Compound, Symmetry, Theory, Hole mobility in the ab plane at room temperature [cm²/(V s)], 300 K hole mobility along the crystallographic c axis [cm²/(V s)], 300 K average hole mobility in the plane of the applied strain [cm²/(V s)], μp normal to the strained plane at room temperature [cm²/(V s)], expt.
2H-SiC, P6₃mc, PBEsol on HSE06 bands with spin–orbit coupling, 141.1, 119.2, 130.2, 141.1, "SiC (4H, P63mc): hole mobility = 120 cm²/(V s) (in the basal plane, 298 K), hole mobility = 120 cm²/(V s) (along c, 298 K); SiC (phase not stated): hole mobility = 115 cm²/(V s)"